compound	symmetry	functional	result
Ti5InBi2	I4/mcm	r²SCAN	n(Ti 3d) per atom summed over filled states 3.0; occupied Ti 3d band center relative to the Fermi level -1.33 eV; n(In 5s) per atom summed over filled states 1.1; occupied In 5s band center relative to the Fermi level -6.45 eV; n(In 5p) per atom summed over filled states 2.7; occupied In 5p band center relative to the Fermi level -2.82 eV
Y4Ir3Au	P4/mmm	r²SCAN	n(Y 4d) per atom summed over filled states 2.1; occupied Y 4d band center relative to the Fermi level -2.90 eV; n(Ir 5d) per atom summed over filled states 8.1; occupied Ir 5d band center relative to the Fermi level -2.55 eV; n(Au 5d) per atom summed over filled states 9.6; occupied Au 5d band center relative to the Fermi level -5.38 eV
InSbSe	Cm	r²SCAN+rVV10	n(In 5s) per atom summed over filled states 1.1; DOS-weighted average of E − E_VBM over occupied In 5s states -5.61 eV; n(In 5p) per atom summed over filled states 1.6; n(Sb 5s) per atom summed over filled states 1.7; DOS-weighted average of E − E_VBM over occupied Sb 5s states -8.90 eV; n(Sb 5p) per atom summed over filled states 3.2
RbPdH3	P6_3/mmc	r²SCAN	n(Rb 4p) per atom summed over filled states 6.0; occupied Rb 4p band center relative to the Fermi level -12.47 eV; n(Pd 4d) per atom summed over filled states 9.2; occupied Pd 4d band center relative to the Fermi level -3.92 eV; n(H 1s) per atom summed over filled states 1.2; occupied H 1s band center relative to the Fermi level -5.26 eV
Ba2NbOS3	Immm	r²SCAN	n(Ba 5p) per atom summed over filled states 6.0; occupied Ba 5p band center relative to the Fermi level -13.20 eV; n(Nb 4d) per atom summed over filled states 3.2; occupied Nb 4d band center relative to the Fermi level -3.82 eV; n(O 2p) per atom summed over filled states 4.9; occupied O 2p band center relative to the Fermi level -4.75 eV
Nb2Co2Ga	P4/mbm	r²SCAN	n(Nb 4d) per atom summed over filled states 4.3; occupied Nb 4d band center relative to the Fermi level -2.85 eV; n(Co 3d) per atom summed over filled states 7.8; occupied Co 3d band center relative to the Fermi level -2.40 eV; n(Ga 4s) per atom summed over filled states 1.1; occupied Ga 4s band center relative to the Fermi level -7.33 eV
Rb2Be2Si2O7	Pnn2	r²SCAN	n(Rb 4p) per atom summed over filled states 5.9; DOS-weighted average of E − E_VBM over occupied Rb 4p states -8.55 eV; n(Si 3p) per atom summed over filled states 0.9; DOS-weighted average of E − E_VBM over occupied Si 3p states -4.05 eV; n(O 2p) per atom summed over filled states 5.2; DOS-weighted average of E − E_VBM over occupied O 2p states -2.29 eV
Sb2S3	C2/m	r²SCAN+rVV10	n(Sb 5s) per atom summed over filled states 1.9; DOS-weighted average of E − E_VBM over occupied Sb 5s states -8.20 eV; n(Sb 5p) per atom summed over filled states 2.4; n(S 3p) per atom summed over filled states 4.6; DOS-weighted average of E − E_VBM over occupied S 3p states -2.66 eV
Pt2Sb	Cmc2_1	r²SCAN	n(Pt 5d) per atom summed over filled states 9.0; occupied Pt 5d band center relative to the Fermi level -3.41 eV; n(Sb 5s) per atom summed over filled states 1.7; occupied Sb 5s band center relative to the Fermi level -9.85 eV; n(Sb 5p) per atom summed over filled states 3.1; occupied Sb 5p band center relative to the Fermi level -4.50 eV
Y2Ir4CuGe3	P-4m2	r²SCAN	n(Y 4d) per atom summed over filled states 2.0; occupied Y 4d band center relative to the Fermi level -2.97 eV; n(Ir 5d) per atom summed over filled states 8.2; occupied Ir 5d band center relative to the Fermi level -3.09 eV; n(Cu 3d) per atom summed over filled states 9.7; occupied Cu 3d band center relative to the Fermi level -3.10 eV
YFe4Ge2	P4_2/mnm	r²SCAN	n(Y 4d) per atom summed over filled states 2.3; occupied Y 4d band center relative to the Fermi level -2.39 eV; n(Fe 3d) per atom summed over filled states 6.7; occupied Fe 3d band center relative to the Fermi level -2.70 eV; n(Ge 4s) per atom summed over filled states 1.4; occupied Ge 4s band center relative to the Fermi level -9.43 eV
Li2MnV(PO4)2(OH)2	P-1	r²SCAN+U	n(Mn 3d) per atom summed over filled states 4.9; DOS-weighted average of E − E_VBM over occupied Mn 3d states -4.13 eV; n(V 3d) per atom summed over filled states 3.0; DOS-weighted average of E − E_VBM over occupied V 3d states -2.07 eV; n(H 1s) per atom summed over filled states 0.3; DOS-weighted average of E − E_VBM over occupied H 1s states -7.20 eV
ScGa2Ge	P4/mmm	r²SCAN	n(Ge 4s) per atom summed over filled states 1.4; occupied Ge 4s band center relative to the Fermi level -8.33 eV; n(Ge 4p) per atom summed over filled states 2.6; occupied Ge 4p band center relative to the Fermi level -3.68 eV
ThPa2O6	P-3m1	r²SCAN	n(Th 6d) per atom summed over filled states 1.3; occupied Th 6d band center relative to the Fermi level -6.91 eV; n(Th 5f) per atom summed over filled states 0.7; occupied Th 5f band center relative to the Fermi level -5.58 eV; n(Pa 6d) per atom summed over filled states 1.4; occupied Pa 6d band center relative to the Fermi level -7.05 eV
Y6Ge2BiSe3	C2/m	r²SCAN+rVV10	n(Y 4d) per atom summed over filled states 2.0; n(Ge 4s) per atom summed over filled states 1.4; occupied Ge 4s band center relative to the Fermi level -8.24 eV; n(Ge 4p) per atom summed over filled states 3.3; occupied Ge 4p band center relative to the Fermi level -1.80 eV; n(Bi 6s) per atom summed over filled states 1.5
La8FeIn2	C2/m	r²SCAN	n(La 5d) per atom summed over filled states 2.3; occupied La 5d band center relative to the Fermi level -1.26 eV; n(La 4f) per atom summed over filled states 0.1; occupied La 4f band center relative to the Fermi level -0.90 eV; n(Fe 3d) per atom summed over filled states 6.8; occupied Fe 3d band center relative to the Fermi level -1.80 eV
CuSiF6·4H2O	P2_1/c	r²SCAN+U+rVV10	n(O 2p) per atom summed over filled states 5.0; DOS-weighted average of E − E_VBM over occupied O 2p states -3.91 eV; n(F 2p) per atom summed over filled states 5.6; DOS-weighted average of E − E_VBM over occupied F 2p states -3.35 eV
C6H14F2MoN2O4	C2/c	r²SCAN+rVV10	n(N 2p) per atom summed over filled states 2.8; DOS-weighted average of E − E_VBM over occupied N 2p states -3.95 eV; n(H 1s) per atom summed over filled states 0.7; DOS-weighted average of E − E_VBM over occupied H 1s states -4.57 eV; n(Mo 4d) per atom summed over filled states 3.3; DOS-weighted average of E − E_VBM over occupied Mo 4d states -4.45 eV
Pd6Ag3Sb	P2_1/m	r²SCAN	n(Pd 4d) per atom summed over filled states 9.4; occupied Pd 4d band center relative to the Fermi level -2.47 eV; n(Ag 4d) per atom summed over filled states 9.8; occupied Ag 4d band center relative to the Fermi level -4.25 eV; n(Sb 5s) per atom summed over filled states 1.6; occupied Sb 5s band center relative to the Fermi level -10.17 eV
Ca2Au3Ga4Ge	P-4m2	r²SCAN	n(Au 5d) per atom summed over filled states 9.6; occupied Au 5d band center relative to the Fermi level -5.29 eV; n(Ga 4s) per atom summed over filled states 1.3; occupied Ga 4s band center relative to the Fermi level -6.50 eV; n(Ga 4p) per atom summed over filled states 2.5; occupied Ga 4p band center relative to the Fermi level -3.36 eV
Pb5(PO4)3F	P6_3/m	r²SCAN	n(O 2p) per atom summed over filled states 5.0; DOS-weighted average of E − E_VBM over occupied O 2p states -2.84 eV; n(F 2p) per atom summed over filled states 5.6; DOS-weighted average of E − E_VBM over occupied F 2p states -2.96 eV
SnSb	I4mm	r²SCAN+rVV10	n(Sn 5s) per atom summed over filled states 1.6; occupied Sn 5s band center relative to the Fermi level -7.03 eV; n(Sn 5p) per atom summed over filled states 2.4; occupied Sn 5p band center relative to the Fermi level -3.42 eV; n(Sb 5s) per atom summed over filled states 1.6; occupied Sb 5s band center relative to the Fermi level -9.26 eV
YBS3O12	C2/c	r²SCAN	n(O 2p) per atom summed over filled states 4.8; DOS-weighted average of E − E_VBM over occupied O 2p states -3.15 eV
FeCl4	Cmmm	r²SCAN+U+rVV10	n(Fe 3d) per atom summed over filled states 5.8; occupied Fe 3d band center relative to the Fermi level -5.95 eV; n(Cl 3p) per atom summed over filled states 5.4; occupied Cl 3p band center relative to the Fermi level -1.96 eV
Cs2TeS	Pnma	r²SCAN+rVV10	n(S 3p) per atom summed over filled states 5.0; DOS-weighted average of E − E_VBM over occupied S 3p states -1.74 eV
Co2SbTe3	Pm	r²SCAN	n(Te 5s) per atom summed over filled states 1.8; occupied Te 5s band center relative to the Fermi level -12.12 eV; n(Te 5p) per atom summed over filled states 4.2; occupied Te 5p band center relative to the Fermi level -3.99 eV
Fr2TlBiCl6	P2_1/c	r²SCAN+rVV10	n(Cl 3p) per atom summed over filled states 5.6; DOS-weighted average of E − E_VBM over occupied Cl 3p states -2.68 eV
Ca2Au9Ga3	C222	r²SCAN	n(Au 5d) per atom summed over filled states 9.7; occupied Au 5d band center relative to the Fermi level -4.83 eV; n(Ga 4s) per atom summed over filled states 1.3; occupied Ga 4s band center relative to the Fermi level -6.84 eV; n(Ga 4p) per atom summed over filled states 2.5; occupied Ga 4p band center relative to the Fermi level -4.28 eV
La3ScS6	Pnnm	r²SCAN	n(La 5d) per atom summed over filled states 1.8; n(La 4f) per atom summed over filled states 0.2; DOS-weighted average of E − E_VBM over occupied La 4f states -1.73 eV; n(Sc 3d) per atom summed over filled states 1.6; n(S 3p) per atom summed over filled states 4.7; DOS-weighted average of E − E_VBM over occupied S 3p states -2.18 eV
BiZrTaO6	P-31c	r²SCAN	n(Ta 5d) per atom summed over filled states 2.3; DOS-weighted average of E − E_VBM over occupied Ta 5d states -4.60 eV; n(O 2p) per atom summed over filled states 4.9; DOS-weighted average of E − E_VBM over occupied O 2p states -3.25 eV
Mg2WRh3	P4/mmm	r²SCAN	n(W 5d) per atom summed over filled states 4.8; occupied W 5d band center relative to the Fermi level -3.06 eV; n(Rh 4d) per atom summed over filled states 8.6; occupied Rh 4d band center relative to the Fermi level -2.55 eV
Y10Ge3Sb3	P-62m	r²SCAN	n(Sb 5s) per atom summed over filled states 1.4; occupied Sb 5s band center relative to the Fermi level -10.15 eV; n(Sb 5p) per atom summed over filled states 3.7; occupied Sb 5p band center relative to the Fermi level -3.36 eV